Computed values

We ran r²SCAN+rVV10 on CuCd2AlS4 (I-4) and found that its volume of the conventional unit cell is 340.2 Å³ and its number of formula units Z is 2.

When SnTiC2 (R-3m) is calculated with SevenNet-l3i5 (machine-learned potential), the conventional cell volume (hexagonal axes, 12 atoms) is 140.9 Å³ and the volume per atom is 11.74 Å³.

We ran SevenNet-0 (machine-learned potential) on Mn2AlSb (P21) and found that its unit cell volume is 120.0 Å³, its number of formula units Z is 2 and its volume per atom is 15.00 Å³.

We ran DFT (PBEsol) on Be2Ge2P3Sb (C2) and found that its cell volume is 304.6 Å³ and its number of formula units Z is 2.

When chalcopyrite CuInSe2 is calculated with WC, the unit cell volume (16 atoms) is 396.2 Å³.

We ran DFT (r2SCAN) on Zr11Rh7 (P1) and found that its unit cell volume is 345.4 Å³ and its number of formula units Z is 1.

When CuInW2O8 (C2/c) is calculated with DFT (r2SCAN), the cell volume V (48 atoms) is 555.4 Å³.

When WNi3In2 (P4/mmm) is calculated with DFT (r2SCAN), the unit-cell volume (6 atoms) is 86.09 Å³ and the volume per atom is 14.35 Å³.

When NbPdS3 (R-3) is calculated with r²SCAN+rVV10, the unit-cell volume (hexagonal axes) is 1857 Å³ and the number of atoms in the cell is 90.

We ran r²SCAN+D4 on orthorhombic BiSbSe3 and found that its cell volume is 571.6 Å³, its number of atoms in the cell is 20 and its volume per atom is 28.58 Å³.

When Tl2PbF2I4 (I4/mmm) is calculated with DFT (r2SCAN), the unit cell volume (Z = 2) is 602.9 Å³ and the volume per atom is 33.50 Å³.

When Cr3Si-type Mo3Si is calculated with r²SCAN+SOC, the conventional cell volume (Z = 2) is 116.6 Å³ and the volume per atom is 14.57 Å³.

When CuGePTe (R3m) is calculated with r²SCAN+D3(BJ)-ATM, the volume of the unit cell (hexagonal axes) is 273.6 Å³ and the number of formula units Z is 3.

We ran DFT (PBEsol) on TiMoNiCo5 (Pmm2) and found that its conventional cell volume is 89.91 Å³ and its number of atoms in the cell is 8.

We ran DFT (r2SCAN) on ScAg3Hg2 (C2/m) and found that its volume of the conventional unit cell is 466.8 Å³ and its number of atoms in the cell is 24.

When Cs4KCuO2Te (P4/mmm) is calculated with DFT (r2SCAN), the conventional cell volume (9 atoms) is 324.2 Å³.